We ran Boltzmann equation in r2SCAN on corundum-type Ta₂Mg₄O₉ (P3̄c1) and found that its coherence fraction κ_C/(κ_P + κ_C) at room temperature from r2SCAN BTE calculations is 6.66 %, its lattice thermal conductivity anisotropy ratio κ_max/κ_min at room temperature (BTE, r2SCAN) is 1.13, its smallest eigenvalue of the κ_L tensor at room temperature (r2SCAN-BTE) is 7.55 W m⁻¹ K⁻¹, its r2SCAN average phonon linewidth-to-frequency ratio at room temperature is 1.6 % and its direction-averaged lattice contribution to the thermal conductivity at room temperature from Boltzmann transport theory at the r2SCAN level is 7.87 W m⁻¹ K⁻¹.

When Ba4Ca2NdAgHf8O24 (Pmm2) is calculated with Boltzmann equation in r2SCAN, the coherence fraction κ_C/(κ_P + κ_C) at room temperature from r2SCAN BTE calculations is 35.33 %, the lattice thermal conductivity anisotropy ratio κ_max/κ_min at room temperature (BTE, r2SCAN) is 1.05, the smallest eigenvalue of the κ_L tensor at room temperature (r2SCAN-BTE) is 1.97 W m⁻¹ K⁻¹, the r2SCAN average phonon linewidth-to-frequency ratio at room temperature is 4.0 % and the r2SCAN direction-averaged lattice thermal conductivity κ_L at room temperature is 2.03 W m⁻¹ K⁻¹.

We ran Boltzmann equation in r2SCAN on PtMgTeO₆ (P321) and found that its coherence fraction κ_C/(κ_P + κ_C) at room temperature from r2SCAN BTE calculations is 1.39 %, its lattice thermal conductivity anisotropy ratio κ_max/κ_min at room temperature (BTE, r2SCAN) is 1.04, its smallest eigenvalue of the κ_L tensor at room temperature (r2SCAN-BTE) is 24.96 W m⁻¹ K⁻¹, its average phonon linewidth-to-frequency ratio at room temperature from the Boltzmann transport equation with r2SCAN is 0.63 % and its r2SCAN direction-averaged lattice thermal conductivity κ_L at room temperature is 25.7 W m⁻¹ K⁻¹.

We ran Boltzmann equation in r2SCAN+rVV10 on CuAu-type GaInAs₂ and found that its coherence fraction κ_C/(κ_P + κ_C) at room temperature from r2SCAN BTE calculations is 0.25 %, its lattice thermal conductivity anisotropy ratio κ_max/κ_min at room temperature (BTE, r2SCAN) is 1.14, its smallest eigenvalue of the κ_L tensor at room temperature (r2SCAN-BTE) is 19.13 W m⁻¹ K⁻¹, its average phonon linewidth-to-frequency ratio at room temperature from the Boltzmann transport equation with r2SCAN is 0.83 % and its direction-averaged lattice thermal conductivity κ_L at room temperature from dispersion-corrected r2SCAN is 20.9 W m⁻¹ K⁻¹. Experimentally, In0.5Ga0.5As (alloy, F-43m) has a thermal conductivity of 0.05 W/(cm K) (polycrystal, lattice part, minimum of the alloy series).

When Ga₂BaTe₂Se₂ (Cccm) is calculated with Boltzmann equation in r2SCAN, the coherence fraction κ_C/(κ_P + κ_C) at room temperature from r2SCAN BTE calculations is 6.26 %, the lattice thermal conductivity anisotropy κ_max/κ_min at room temperature (r2SCAN) is 2.61, the κ_lat along the lowest-conductivity axis (T = 300 K, r²SCAN) is 0.88 W m⁻¹ K⁻¹, the r2SCAN average phonon linewidth-to-frequency ratio at room temperature is 1.8 % and the direction-averaged lattice contribution to the thermal conductivity at room temperature from Boltzmann transport theory at the r2SCAN level is 1.40 W m⁻¹ K⁻¹.

When SnBaS₃ (Pnma) is calculated with Boltzmann equation in r2SCAN+rVV10, the coherence fraction κ_C/(κ_P + κ_C) at room temperature from r2SCAN BTE calculations is 7.00 %, the lattice thermal conductivity anisotropy ratio κ_max/κ_min at room temperature (BTE, r2SCAN) is 1.81, the smallest eigenvalue of the κ_L tensor at room temperature (r2SCAN-BTE) is 2.12 W m⁻¹ K⁻¹, the average phonon linewidth-to-frequency ratio at room temperature from the Boltzmann transport equation with r2SCAN is 2.20 % and the direction-averaged lattice contribution to the thermal conductivity at room temperature from Boltzmann transport theory at the r2SCAN level is 2.75 W m⁻¹ K⁻¹.

We ran Boltzmann equation in r2SCAN on SrCa₄P₃O₁₂F (P6₃) and found that its coherence fraction κ_C/(κ_P + κ_C) at room temperature from r2SCAN BTE calculations is 43.21 %, its lattice thermal conductivity anisotropy κ_max/κ_min at room temperature (r2SCAN) is 1.21, its κ_lat along the lowest-conductivity axis (T = 300 K, r²SCAN) is 1.37 W m⁻¹ K⁻¹, its r2SCAN average phonon linewidth-to-frequency ratio at room temperature is 3.3 % and its direction-averaged lattice contribution to the thermal conductivity at room temperature from Boltzmann transport theory at the r2SCAN level is 1.47 W m⁻¹ K⁻¹.

We ran Boltzmann equation in r2SCAN+rVV10 on HgMgTeSe (R3m) and found that its coherence fraction κ_C/(κ_P + κ_C) at room temperature from r2SCAN BTE calculations is 6.00 %, its lattice thermal conductivity anisotropy ratio κ_max/κ_min at room temperature (BTE, r2SCAN) is 2.13, its smallest eigenvalue of the κ_L tensor at room temperature (r2SCAN-BTE) is 0.91 W m⁻¹ K⁻¹, its average phonon linewidth-to-frequency ratio at room temperature from the Boltzmann transport equation with r2SCAN is 6.90 % and its direction-averaged lattice thermal conductivity κ_L at room temperature from dispersion-corrected r2SCAN is 1.59 W m⁻¹ K⁻¹.

We ran Boltzmann equation in r2SCAN+rVV10 on Sn3GeTe4 (R3m) and found that its coherence fraction κ_C/(κ_P + κ_C) at room temperature from r2SCAN BTE calculations is 7.46 %, its lattice thermal conductivity anisotropy κ_max/κ_min at room temperature (dispersion-corrected r2SCAN) is 1.05, its minimum over directions of the lattice thermal conductivity (LTC) at room temperature using r²SCAN with a dispersion correction is 1.96 W m⁻¹ K⁻¹, its mode-averaged phonon linewidth normalized by frequency at room temperature in r2SCAN with van der Waals corrections is 3.1 % and its direction-averaged lattice contribution to the thermal conductivity at room temperature from Boltzmann transport theory at the r2SCAN level is 2.02 W m⁻¹ K⁻¹.

When Pb2EuI6 (R-3m) is calculated with Boltzmann equation in r2SCAN+rVV10, the coherence fraction κ_C/(κ_P + κ_C) at room temperature from r2SCAN BTE calculations is 9.17 % and the average phonon linewidth-to-frequency ratio at room temperature from the Boltzmann transport equation with r2SCAN is 4.34 %.

When Ga₂SbP (R3m) is calculated with Boltzmann equation in r2SCAN, the coherence fraction κ_C/(κ_P + κ_C) at room temperature from r2SCAN BTE calculations is 0.22 % and the average phonon linewidth-to-frequency ratio at room temperature from the Boltzmann transport equation with r2SCAN is 0.74 %.

We ran Boltzmann equation in r2SCAN on HfBaN₂ (P4/nmm) and found that its coherence fraction κ_C/(κ_P + κ_C) at room temperature from r2SCAN BTE calculations is 2.93 %, its lattice thermal conductivity anisotropy ratio κ_max/κ_min at room temperature (BTE, r2SCAN) is 1.80, its smallest eigenvalue of the κ_L tensor at room temperature (r2SCAN-BTE) is 4.21 W m⁻¹ K⁻¹, its average phonon linewidth-to-frequency ratio at room temperature from the Boltzmann transport equation with r2SCAN is 1.72 % and its direction-averaged lattice contribution to the thermal conductivity at room temperature from Boltzmann transport theory at the r2SCAN level is 6.44 W m⁻¹ K⁻¹.

When SrSi₂O₅ (Cmce) is calculated with Boltzmann equation in r2SCAN, the coherence fraction κ_C/(κ_P + κ_C) at room temperature from r2SCAN BTE calculations is 7.53 %, the average phonon linewidth-to-frequency ratio at room temperature from the Boltzmann transport equation with r2SCAN is 1.58 % and the direction-averaged lattice contribution to the thermal conductivity at room temperature from Boltzmann transport theory at the r2SCAN level is 6.08 W m⁻¹ K⁻¹.

We ran Boltzmann equation in r2SCAN on Sr₂BaO₃ (P3̄m1) and found that its coherence fraction κ_C/(κ_P + κ_C) at room temperature from r2SCAN BTE calculations is 6.23 %, its lattice thermal conductivity anisotropy κ_max/κ_min at room temperature (r2SCAN) is 1.02, its κ_lat along the lowest-conductivity axis (T = 300 K, r²SCAN) is 4.15 W m⁻¹ K⁻¹, its r2SCAN average phonon linewidth-to-frequency ratio at room temperature is 3.8 % and its direction-averaged lattice contribution to the thermal conductivity at room temperature from Boltzmann transport theory at the r2SCAN level is 4.21 W m⁻¹ K⁻¹.

We ran Boltzmann equation in r2SCAN+rVV10 on NpCs₂O₄ (I4/mmm) and found that its coherence fraction κ_C/(κ_P + κ_C) at room temperature from r2SCAN BTE calculations is 3.42 % and its average phonon linewidth-to-frequency ratio at room temperature from the Boltzmann transport equation with r2SCAN is 2.23 %.

We ran Boltzmann equation in r2SCAN+rVV10 on SrWN3 (P1) and found that its coherence fraction κ_C/(κ_P + κ_C) at room temperature from r2SCAN BTE calculations is 2.09 %, its lattice thermal conductivity anisotropy ratio κ_max/κ_min at room temperature (BTE, r2SCAN) is 2.08, its smallest eigenvalue of the κ_L tensor at room temperature (r2SCAN-BTE) is 4.75 W m⁻¹ K⁻¹, its average phonon linewidth-to-frequency ratio at room temperature from the Boltzmann transport equation with r2SCAN is 1.35 %, its direction-averaged lattice contribution to the thermal conductivity at room temperature from Boltzmann transport theory at the r2SCAN level is 7.16 W m⁻¹ K⁻¹ and its direction-averaged lattice thermal conductivity κ_L for 20 nm grains at room temperature from dispersion-corrected r2SCAN is 3 W m⁻¹ K⁻¹.

When Al₄InSb₅ (Imm2) is calculated with Boltzmann equation in r2SCAN+rVV10, the coherence fraction κ_C/(κ_P + κ_C) at room temperature from r2SCAN BTE calculations is 0.80 %, the lattice thermal conductivity anisotropy ratio κ_max/κ_min at room temperature (BTE, r2SCAN) is 1.50, the smallest eigenvalue of the κ_L tensor at room temperature (r2SCAN-BTE) is 15.79 W m⁻¹ K⁻¹, the average phonon linewidth-to-frequency ratio at room temperature from the Boltzmann transport equation with r2SCAN is 0.38 % and the direction-averaged lattice contribution to the thermal conductivity at room temperature from Boltzmann transport theory at the r2SCAN level is 19.14 W m⁻¹ K⁻¹.

We ran Boltzmann equation in r2SCAN on Al₂GaInO₆ (C2/c) and found that its coherence fraction κ_C/(κ_P + κ_C) at room temperature from r2SCAN BTE calculations is 8.20 %, its lattice thermal conductivity anisotropy ratio κ_max/κ_min at room temperature (BTE, r2SCAN) is 1.43, its smallest eigenvalue of the κ_L tensor at room temperature (r2SCAN-BTE) is 5.40 W m⁻¹ K⁻¹, its average phonon linewidth-to-frequency ratio at room temperature from the Boltzmann transport equation with r2SCAN is 2.38 %, its direction-averaged lattice contribution to the thermal conductivity at room temperature from Boltzmann transport theory at the r2SCAN level is 6.31 W m⁻¹ K⁻¹ and its direction-averaged κ_L (r2SCAN, 300 K, 20 nm grains) is 2.7 W m⁻¹ K⁻¹.

We ran Boltzmann equation in r2SCAN on PON (P41) and found that its coherence fraction κ_C/(κ_P + κ_C) at room temperature from r2SCAN BTE calculations is 3.00 %, its lattice thermal conductivity anisotropy ratio κ_max/κ_min at room temperature (BTE, r2SCAN) is 1.40, its κ_lat along the lowest-conductivity axis (T = 300 K, r²SCAN) is 11.7 W m⁻¹ K⁻¹, its average phonon linewidth-to-frequency ratio at room temperature from the Boltzmann transport equation with r2SCAN is 1.50 % and its direction-averaged lattice contribution to the thermal conductivity at room temperature from Boltzmann transport theory at the r2SCAN level is 13.23 W m⁻¹ K⁻¹.

When CdMgSeS (P3m1) is calculated with Boltzmann equation in r2SCAN+rVV10, the coherence fraction κ_C/(κ_P + κ_C) at room temperature from r2SCAN BTE calculations is 0.71 %, the lattice thermal conductivity anisotropy ratio κ_max/κ_min at room temperature (BTE, r2SCAN) is 1.45, the smallest eigenvalue of the κ_L tensor at room temperature (r2SCAN-BTE) is 6.96 W m⁻¹ K⁻¹, the average phonon linewidth-to-frequency ratio at room temperature from the Boltzmann transport equation with r2SCAN is 1.49 % and the direction-averaged lattice thermal conductivity κ_L at room temperature from dispersion-corrected r2SCAN is 9 W m⁻¹ K⁻¹.